Simulation summary

r2SCAN run on Re3Pt9B4 (No. 189) finished: cell volume V = 429.8 Å³, number of atoms in the cell = 32, volume per atom = 13.43 Å³
r2SCAN run on ScTi2Al5 (No. 139) finished: unit-cell volume = 266.2 Å³, number of formula units Z = 2
r2SCAN run on Sc2WN4 (No. 63) finished: cell volume V = 346.6 Å³, number of atoms in the cell = 28
r2SCAN run on CsK3Au2Sb2 (No. 6) finished: conventional cell volume (8 atoms) = 290.3 Å³
PET-MAD-S 1.6 (machine-learned potential) run on Fr3Cs2AgSbP (R3m) finished: volume of the conventional unit cell (hexagonal axes, Z = 3) = 1063 Å³
r2SCAN run on rock-salt TiC (Fm-3m) finished: cell volume V = 81.05 Å³, number of atoms in the cell = 8
PBEsol run on LiScZrCoCu2Al3 (No. 6) finished: unit cell volume (9 atoms) = 139.1 Å³
rSCAN run on MgTe (No. 216) finished: volume of the conventional unit cell = 269.9 Å³, number of formula units Z = 4, volume per atom = 33.74 Å³
LDA run on In2Al2AsSb3 (P-4m2) finished: cell volume V = 238.1 Å³, number of formula units Z = 1
PBEsol run on NbMoN2 (No. 187) finished: cell volume V (4 atoms) = 40.55 Å³, volume per atom = 10.14 Å³
r2SCAN run on Li3NbO8 (No. 121) finished: unit cell volume = 252.5 Å³, number of atoms in the cell = 24
LDA run on Al4S4SeTe (No. 12) finished: unit cell volume (20 atoms) = 474.1 Å³
PBE+U run on Cr3Co9O16 (No. 21) finished: volume of the conventional unit cell (Z = 2) = 588.6 Å³
PET-OMat-S (machine-learned potential) run on ZrPdSi4 (No. 38) finished: volume of the conventional unit cell = 187.7 Å³, number of atoms in the cell = 12
LDA run on TiCuAl (P63/mmc) finished: conventional cell volume (6 atoms) = 83.20 Å³
PET-MAD-S 1.6 (machine-learned potential) run on SiC (No. 91) finished: conventional cell volume (Z = 4) = 88.45 Å³, volume per atom = 11.06 Å³
LDA run on YInSiGeO7 (P1) finished: cell volume = 137.6 Å³, number of formula units Z = 1, volume per atom = 12.51 Å³
r2SCAN run on Pt5Ga3 (No. 65) finished: cell volume (16 atoms) = 237.9 Å³, volume per atom = 14.87 Å³
r2SCAN run on Pt4Cu3Sb (No. 139) finished: cell volume V (Z = 2) = 232.0 Å³, volume per atom = 14.50 Å³
r2SCAN run on Na2ThAs2 (No. 164) finished: unit cell volume (5 atoms) = 131.9 Å³
r²SCAN+rVV10 run on Te2SeO7 (No. 31) finished: unit-cell volume (Z = 2) = 301.4 Å³
LAK run on Bi4Se3 (R-3m) finished: unit-cell volume (hexagonal axes, 21 atoms) = 722.3 Å³
GFN1-xTB (tight binding) run on InGa4AlN6 (No. 156) finished: volume of the unit cell (Z = 1) = 161.8 Å³
r²SCAN+rVV10 run on RbKBaSiTe4 (No. 23) finished: unit cell volume = 592.3 Å³, number of atoms in the cell = 16
optB86b-vdW run on SnGeBi2Se5 (R3m) finished: cell volume V (hexagonal axes, 27 atoms) = 750.5 Å³
r2SCAN run on Cs2Te2 (No. 55) finished: unit-cell volume = 367.5 Å³, number of formula units Z = 2
r2SCAN run on InGa5NP4As (No. 146) finished: volume of the unit cell (hexagonal axes) = 709.6 Å³, number of atoms in the cell = 36
r²SCAN+rVV10 run on KTlTe2 (No. 23) finished: unit cell volume (32 atoms) = 1088 Å³, volume per atom = 33.99 Å³
PBEsol run on InBNP (No. 156) finished: unit cell volume = 54.84 Å³, number of formula units Z = 1
PET-MAD-S 1.6 (machine-learned potential) run on RbScIn2I6 (No. 146) finished: volume of the conventional unit cell (hexagonal axes, 30 atoms) = 1376 Å³
r2SCAN run on CeBN2 (R-3c) finished: volume of the unit cell (hexagonal axes, Z = 18) = 905.8 Å³, volume per atom = 12.58 Å³
MACE-MPA-0 (machine-learned potential) run on CdZnGe2Bi4 (No. 82) finished: conventional cell volume (16 atoms) = 542.7 Å³